Simulation summary

With r2SCAN, harmonic, we obtain for Ga16Lu6Os6Si (Fm-3m) an upper-to-lower edge frequency ratio of the lowest phonon band gap (r2SCAN, 1 if no gap) of 1.05, a phonon zero-point energy computed with the r2SCAN functional of 27.6 meV atom⁻¹ and a S_vib(298 K, r2SCAN) of 1064 J/(mol K). Calculations on MoO6Sc2 (P42/mnm) with r2SCAN, harmonic yield an upper-to-lower edge frequency ratio of the lowest phonon band gap (r2SCAN, 1 if no gap) of 1.02, a phonon zero-point energy computed with the r2SCAN functional of 69.2 meV atom⁻¹ and a S_vib(298 K, r2SCAN) of 158.4 J/(mol K). With r2SCAN, harmonic, we obtain for Mn3FeGe2 (Ibam) an upper-to-lower edge frequency ratio of the lowest phonon band gap (r2SCAN, 1 if no gap) of 1, a phonon zero-point energy computed with the r2SCAN functional of 33.1 meV atom⁻¹ and a S_vib(298 K, r2SCAN) of 189.6 J/(mol K). Calculations on GeTaY (P4/nmm) with r2SCAN, harmonic yield an upper-to-lower edge frequency ratio of the lowest phonon band gap (r2SCAN, 1 if no gap) of 1, a phonon zero-point energy computed with the r2SCAN functional of 28.9 meV atom⁻¹ and a S_vib(298 K, r2SCAN) of 102.3 J/(mol K). Calculations on La3O12Ti4 (Im-3) with r2SCAN, harmonic yield an upper-to-lower edge frequency ratio of the lowest phonon band gap (r2SCAN, 1 if no gap) of 1, a phonon zero-point energy computed with the r2SCAN functional of 61.2 meV atom⁻¹ and a S_vib(298 K, r2SCAN) of 399 J/(mol K). With harmonic phonons (r2SCAN, with PBEsol+U's Born charges), we obtain for Ca2Mn2As2O (C2/m) an upper-to-lower edge frequency ratio of the lowest phonon band gap (r2SCAN, 1 if no gap) of 1.88, a phonon zero-point energy computed with the r2SCAN functional of 34.1 meV atom⁻¹, a S_vib(298 K, r2SCAN) of 227.5 J/(mol K) and a lattice specific heat at 298 K in the harmonic approximation (r2SCAN) of 161.7 J/(mol K). With r2SCAN+rVV10, harmonic, we obtain for ScTe2 (P-3m1) an upper-to-lower edge frequency ratio of the lowest phonon band gap (r2SCAN, 1 if no gap) of 1.09, a phonon zero-point energy computed with the r2SCAN functional of 23.1 meV atom⁻¹ and a S_vib(298 K, r2SCAN) of 126.3 J/(mol K). With r2SCAN, harmonic, we obtain for dysprosium orthotantalate (DyTaO4) (P-1) an upper-to-lower edge frequency ratio of the lowest phonon band gap (r2SCAN, 1 if no gap) of 1, a phonon zero-point energy computed with the r2SCAN functional of 65.5 meV atom⁻¹ and a S_vib(298 K, r2SCAN) of 124.2 J/(mol K). With r2SCAN, harmonic, we obtain for SrZrGeO5 (C2/c) (element: Sr) an upper-to-lower edge frequency ratio of the lowest phonon band gap (r2SCAN, 1 if no gap) of 1.01, a phonon zero-point energy computed with the r2SCAN functional of 65.6 meV atom⁻¹, a S_vib(298 K, r2SCAN) of 169.6 J/(mol K), a Sr phonon band center from r2SCAN of 127 cm^-1, a mean force constant of Sr (r2SCAN) of 115 N/m and an RMS displacement of Sr along one axis at 0 K (r2SCAN) of 0.0468 angstrom. Calculations on AuBa2LaO6 (C2/m) (element: Au) with r2SCAN, harmonic yield an upper-to-lower edge frequency ratio of the lowest phonon band gap (r2SCAN, 1 if no gap) of 1.14, a phonon zero-point energy computed with the r2SCAN functional of 51.4 meV atom⁻¹, a S_vib(298 K, r2SCAN) of 273 J/(mol K), an Au phonon band center from r2SCAN of 206 cm^-1, a mean force constant of Au (r2SCAN) of 754 N/m and an RMS displacement of Au along one axis at 0 K (r2SCAN) of 0.0251 angstrom. With r2SCAN+rVV10, harmonic, we obtain for AcO (P-3m1) an upper-to-lower edge frequency ratio of the lowest phonon band gap (r2SCAN, 1 if no gap) of 1.06, a phonon zero-point energy computed with the r2SCAN functional of 38.0 meV atom⁻¹ and a S_vib(298 K, r2SCAN) of 67.8 J/(mol K). With r2SCAN, harmonic, we obtain for Al2O2Y5 (Imma) an upper-to-lower edge frequency ratio of the lowest phonon band gap (r2SCAN, 1 if no gap) of 1.27, a phonon zero-point energy computed with the r2SCAN functional of 37.6 meV atom⁻¹ and a S_vib(298 K, r2SCAN) of 279.9 J/(mol K). With r2SCAN+rVV10, harmonic, we obtain for CdZnTe2 (I-42d) an upper-to-lower edge frequency ratio of the lowest phonon band gap (r2SCAN, 1 if no gap) of 1.07, a phonon zero-point energy computed with the r2SCAN functional of 21.3 meV atom⁻¹ and a S_vib(298 K, r2SCAN) of 176.4 J/(mol K). With r2SCAN, harmonic, we obtain for Ca4ZrTi3Ge4O20 (P-1) an upper-to-lower edge frequency ratio of the lowest phonon band gap (r2SCAN, 1 if no gap) of 1.04, a phonon zero-point energy computed with the r2SCAN functional of 70.0 meV atom⁻¹ and a S_vib(298 K, r2SCAN) of 598 J/(mol K). Calculations on BaS8 (C2) (element: Ba) with r2SCAN, harmonic yield an upper-to-lower edge frequency ratio of the lowest phonon band gap (r2SCAN, 1 if no gap) of 1.17, a phonon zero-point energy computed with the r2SCAN functional of 38.4 meV atom⁻¹, a S_vib(298 K, r2SCAN) of 311.4 J/(mol K), a Ba phonon band center from r2SCAN of 74 cm^-1 and a mean force constant of Ba (r2SCAN) of 57 N/m. With r2SCAN, harmonic, we obtain for KMgBi (P4/nmm) an upper-to-lower edge frequency ratio of the lowest phonon band gap (r2SCAN, 1 if no gap) of 1.38, a phonon zero-point energy computed with the r2SCAN functional of 22.6 meV atom⁻¹ and a S_vib(298 K, r2SCAN) of 127.5 J/(mol K). With r2SCAN+rVV10, harmonic, we obtain for Ag3VSe4 (P-43m) (element: Ag) an upper-to-lower edge frequency ratio of the lowest phonon band gap (r2SCAN, 1 if no gap) of 1.16, a phonon zero-point energy computed with the r2SCAN functional of 27.1 meV atom⁻¹, a S_vib(298 K, r2SCAN) of 328.8 J/(mol K), an Ag phonon band center from r2SCAN of 93 cm^-1, an average Ag force constant (r2SCAN+vdW) of 78 N/m and an RMS displacement of Ag along one axis at 0 K (r2SCAN) of 0.0543 angstrom. Calculations on weberite calcium pyroantimonate (Ca2Sb2O7) with r2SCAN+rVV10, harmonic yield an upper-to-lower edge frequency ratio of the lowest phonon band gap (r2SCAN, 1 if no gap) of 1.03, a phonon zero-point energy computed with the r2SCAN functional of 68.8 meV atom⁻¹ and a S_vib(298 K, r2SCAN) of 207 J/(mol K). Calculations on As3RbSn3 (Pnma) with r2SCAN+rVV10, harmonic yield an upper-to-lower edge frequency ratio of the lowest phonon band gap (r2SCAN, 1 if no gap) of 1.1, a phonon zero-point energy computed with the r2SCAN functional of 23.4 meV atom⁻¹ and a S_vib(298 K, r2SCAN) of 293.3 J/(mol K). In experiments on Al2TiO5 (Cmcm), the standard entropy is 109.6 J/(mol K) (rhomb, 298 K). Calculations on β-dialuminium titanium pentaoxide (Al2TiO5) (Cmcm) with r2SCAN, harmonic yield an upper-to-lower edge frequency ratio of the lowest phonon band gap (r2SCAN, 1 if no gap) of 1, a phonon zero-point energy computed with the r2SCAN functional of 85.0 meV atom⁻¹ and a S_vib(298 K, r2SCAN) of 104.0 J/(mol K). Calculations on cubic yttrium oxide fluoride (YOF) (F-43m) with r2SCAN, harmonic yield an upper-to-lower edge frequency ratio of the lowest phonon band gap (r2SCAN, 1 if no gap) of 1.08, a phonon zero-point energy computed with the r2SCAN functional of 56.6 meV atom⁻¹ and a S_vib(298 K, r2SCAN) of 60.9 J/(mol K). Calculations on Ba4Be4Si19 (I-43m) (element: Ba) with r2SCAN, harmonic yield an upper-to-lower edge frequency ratio of the lowest phonon band gap (r2SCAN, 1 if no gap) of 1.14, a phonon zero-point energy computed with the r2SCAN functional of 54.6 meV atom⁻¹, a S_vib(298 K, r2SCAN) of 610 J/(mol K), a Ba phonon band center from r2SCAN of 86 cm^-1, a mean force constant of Ba (r2SCAN) of 69 N/m and an RMS displacement of Ba along one axis at 0 K (r2SCAN) of 0.0393 angstrom. Calculations on AuLaPd4Si (P4/mmm) with r2SCAN, harmonic yield an upper-to-lower edge frequency ratio of the lowest phonon band gap (r2SCAN, 1 if no gap) of 1.36, a phonon zero-point energy computed with the r2SCAN functional of 25.2 meV atom⁻¹ and a S_vib(298 K, r2SCAN) of 275.1 J/(mol K). With r2SCAN+rVV10, harmonic, we obtain for PS2 (P-3m1) an upper-to-lower edge frequency ratio of the lowest phonon band gap (r2SCAN, 1 if no gap) of 1, a phonon zero-point energy computed with the r2SCAN functional of 45.0 meV atom⁻¹ and a S_vib(298 K, r2SCAN) of 75.0 J/(mol K).